At the r²SCAN+rVV10 level, Ba₂GaAlTe₅ (space group Cmc2₁, no. 36) shows a hole effective mass along the a axis of 0.26 m₀, a c-axis hole mass mh,c of 1.3 m₀ and a hole effective mass along the b axis of 2.0 m₀.
At the r²SCAN+rVV10 level, RbAs₄O₆I (space group P6/mmm, no. 191) shows a valence-band hole effective mass within the ab plane of 0.67 m₀ and a c-axis hole mass mh,c of 5.6 m₀.
According to r2SCAN meta-GGA, Ba2TaVS6 (space group C2/m) has a hole effective mass along the b axis of 1.7 m₀, a hole effective mass at 14° from the a* axis of 1.9 m₀ and an effective mass of holes at 14° to the c-axis of 2.7 m₀.
According to r²SCAN+rVV10, C4H14CdCl4N2 (space group P21/c) has an effective mass of holes at 6° to the c-axis of 2.9 m₀, a hole effective mass along the b axis of 2.9 m₀ and a hole effective mass at 6° from the a* axis of 9.9 m₀.
At the r2SCAN meta-GGA level, KSeF₅ (space group Pnma, no. 62) shows a hole effective mass along the b axis of 11 m₀, a c-axis hole mass mh,c of 15 m₀ and a hole effective mass along the a axis of 27 m₀.
At the r²SCAN+rVV10 level, Ga₂Sn₂Se₅ (space group Pna2₁, no. 33) shows a c-axis hole mass mh,c of 0.23 m₀, a hole effective mass along the a axis of 1.3 m₀ and a hole effective mass along the b axis of 2.7 m₀.
At the r2SCAN meta-GGA level, ordered LaOBr₀.₂₅Cl₀.₇₅ (space group P4mm, no. 99) shows a valence-band hole effective mass within the ab plane of 1.9 m₀ and a c-axis hole mass mh,c of 6.0 m₀.
At the r²SCAN+rVV10 level, AuAlTe₂ (space group I4̄2m, no. 121) shows a valence-band hole effective mass within the ab plane of 0.33 m₀ and a c-axis hole mass mh,c of 1.7 m₀.
At the r2SCAN meta-GGA level, AgScSe2 (space group R3m) shows a valence-band hole effective mass within the ab plane of 0.43 m₀ and a c-axis hole mass mh,c of 0.89 m₀.
At the r²SCAN+U level, Cr₅O₁₂ (space group Pbcn, no. 60) shows a c-axis hole mass mh,c of 22 m₀, a hole effective mass along the a axis of 24 m₀ and a hole effective mass along the b axis of 28 m₀.
According to r2SCAN meta-GGA, Ba₅Zr₂N₆ (space group P1̄, no. 2) has an effective mass of holes at 18° to the c-axis of 3.8 m₀, a hole effective mass at 11° from the a* axis of 4.8 m₀ and a hole effective mass at 21° from [011] of 18 m₀.
According to r²SCAN+U, tetragonal cerium orthoniobate has a valence-band hole effective mass within the ab plane of 21 m₀ and a c-axis hole mass mh,c of 21 m₀.